Within r2SCAN, B2BaFHO8Si2 (space group Cm, monoclinic) is found to have a unit cell volume of 315.6 Å³, a number of atoms in the cell of 30 and a volume per atom of 10.52 Å³.

BaCaSe2 (space group R-3m, rhombohedral) was studied in N12-SX, where its unit cell volume (hexagonal axes) equals 373.4 Å³ and its number of formula units Z equals 3.

AsBa2Cl2SbSr2 (space group P2/m, monoclinic) was studied in HSE06, where its unit cell volume (Z = 1) equals 292.9 Å³ and its volume per atom equals 36.61 Å³.

Na4Se4Si (space group Pnma, orthorhombic) was studied in r2SCAN+rVV10, where its unit cell volume (36 atoms) equals 914.8 Å³ and its volume per atom equals 25.41 Å³.

TiSnS3Se (space group P3m1) was studied in PET-OMAD-S+D3(BJ) (machine-learned potential), where its unit cell volume equals 118.6 Å³ and its number of formula units Z equals 1.

Within r2SCAN, Hf2N2NbV (space group Pm, monoclinic) is found to have a unit cell volume (Z = 1) of 81.22 Å³ and a volume per atom of 13.54 Å³.

Within PET-OMAD-S (machine-learned potential), A15 Ti3Ir (space group Pm-3n) is found to have a unit cell volume of 121.7 Å³, a number of formula units Z of 2 and a volume per atom of 15.21 Å³.

In3Rh2 (space group P-3m1, trigonal) was studied in vdW-DF-cx, where its unit cell volume equals 94.94 Å³ and its number of formula units Z equals 1.

Within BEEF-vdW, AlAs3Ga4InN3 (space group P3, trigonal) is found to have a unit cell volume of 216.6 Å³ and a number of atoms in the cell of 12.

Al4As3Bi (space group P-43m, cubic) was studied in PBEsol, where its unit cell volume (8 atoms) equals 199.5 Å³.

Within r2SCAN, Hf3ZrSi4 (space group Pm) is found to have a unit cell volume (8 atoms) of 136.9 Å³ and a volume per atom of 17.11 Å³.

Be2F5NO (space group P212121, orthorhombic) was studied in r2SCAN+rVV10, where its unit cell volume equals 451.8 Å³, its number of formula units Z equals 4 and its volume per atom equals 12.55 Å³.

CrO7V2 (space group P-1, triclinic) was studied in r2SCAN, where its unit cell volume equals 318.0 Å³, its number of atoms in the cell equals 20 and its volume per atom equals 15.90 Å³.

W17O47 (space group P2/m) was studied in r2SCAN+U, where its unit cell volume (Z = 1) equals 867.8 Å³.

Within PBEsol, PtAg (space group P-6m2) is found to have a unit cell volume (2 atoms) of 31.28 Å³.

In2GaAlP4 (space group Cm) was studied in PBEsol, where its unit cell volume equals 364.2 Å³ and its number of atoms in the cell equals 16.